P₂RuSc₆ (P6̄2m) by r2SCAN => volume of the conventional unit cell 173.1 Å³, number of formula units Z 1
Ca2TiIr4Ge3 (P-4m2) by r2SCAN => volume of the conventional unit cell (Z = 1) 180.7 Å³
HfSb₂SrTe₂ (P4mm) by PET-OMAD-S (machine-learned potential) => volume of the conventional unit cell 165.0 Å³, number of formula units Z 1
AuGaTi (F4̄3m) by r2SCANh => volume of the conventional unit cell 219.7 Å³, number of formula units Z 4, volume per atom 18.31 Å³
BiSe₄Ta (Pnna) by PBEsol => volume of the conventional unit cell 617.3 Å³, number of formula units Z 4
Ag₂MgSc (Fm3̄m) by HSEsol => volume of the conventional unit cell (Z = 4) 297.4 Å³, volume per atom 18.59 Å³
Al₃NbRu₄ (Pmmm) by r2SCAN => volume of the conventional unit cell 111.5 Å³, number of atoms in the cell 8
C₆I₆ (P2₁/c) by PET-OMAD-S+D3(BJ) (machine-learned potential) => volume of the conventional unit cell 536.5 Å³, number of formula units Z 2, volume per atom 22.35 Å³